First-principles data

| Crystal | Symmetry | Method | Result |
|---|---|---|---|
| CsTiBr3 | P6_3/mmc | r²SCAN+U+rVV10 | unit cell volume 322.6 Å³; number of atoms in the cell 10; volume per atom 32.26 Å³ |
| HfNbNiGe2 | C2/m | PET-OMat-S (machine-learned potential) | volume of the conventional unit cell (20 atoms) 319.2 Å³ |
| CrWF6 | I4/m | r²SCAN+U | unit cell volume 235.7 Å³; number of formula units Z 2 |
| Mn2VGe | I4/mmm | r2SCAN meta-GGA | volume of the conventional unit cell (8 atoms) 112.3 Å³; volume per atom 14.04 Å³ |
| TiAg2Ga | P4/mmm | MACE-MPA-0 (machine-learned potential) | volume of the conventional unit cell 68.81 Å³; number of formula units Z 1 |
| MgLaPtAu | R3m | DFT (PBEsol) | volume of the unit cell (hexagonal axes, 12 atoms) 260.7 Å³ |
| CdSnSeTe | R3m | DFT (PBEsol) | unit cell volume (hexagonal axes) 319.2 Å³; number of atoms in the cell 12; volume per atom 26.60 Å³ |
| TaRu3 | Pm-3m | r2SCAN meta-GGA | cell volume (Z = 1) 58.04 Å³ |
| TmNi4Au | F-43m | r2SCAN meta-GGA | unit-cell volume (Z = 4) 323.8 Å³ |
| CuSbSe2 | P3m1 | r2SCAN meta-GGA | volume of the unit cell 94.12 Å³; number of atoms in the cell 4 |
| AgHg2AlTe4 | I-4 | r2SCAN meta-GGA | unit cell volume 528.3 Å³; number of atoms in the cell 16 |
| CrMo7 | P4/mmm | DFT (PBEsol) | volume of the conventional unit cell (8 atoms) 118.5 Å³ |
| Cd5HgS3Te3 | P3m1 | DFT (PBEsol) | conventional cell volume 353.9 Å³; number of atoms in the cell 12; volume per atom 29.49 Å³ |
| SrCu2SiO4 | I-42m | r2SCAN meta-GGA | cell volume V (Z = 2) 190.6 Å³; volume per atom 11.91 Å³ |
| OsSi2 | Fm-3m | DFT (PBEsol) | unit cell volume (Z = 4) 183.3 Å³; volume per atom 15.27 Å³ |
| Rb2SrMgBi2 | Pmc2_1 | r²SCAN+rVV10 | unit cell volume 442.4 Å³; number of formula units Z 2 |
| YScAg | I4mm | HSEsol | unit cell volume (Z = 2) 145.2 Å³; volume per atom 24.20 Å³ |
| TiNbZn6 | P4/mmm | r²SCAN+rVV10 | unit-cell volume (Z = 1) 116.4 Å³ |
| Na7Li5O6 | C2 | r2SCAN meta-GGA | unit cell volume (36 atoms) 416.2 Å³; volume per atom 11.56 Å³ |
| Cr2O3 | R-3c | r²SCAN+U | cell volume V (hexagonal axes, 30 atoms) 291.3 Å³ |
| ordered Ba2Sb0.75As0.25 | Amm2 | SevenNet-l3i5 (machine-learned potential) | conventional cell volume 1038 Å³; number of atoms in the cell 24; volume per atom 43.27 Å³ |
| CsCoO2 | I-42d | r²SCAN+U | unit cell volume (16 atoms) 285.9 Å³ |
| Bi7Ta3O18 | P1 | r2SCAN meta-GGA | unit cell volume (Z = 2) 821.0 Å³; volume per atom 14.66 Å³ |
| Rh4AgLi | Pmmm | MACE-MPA-0 (machine-learned potential) | volume of the unit cell (6 atoms) 86.46 Å³; volume per atom 14.41 Å³ |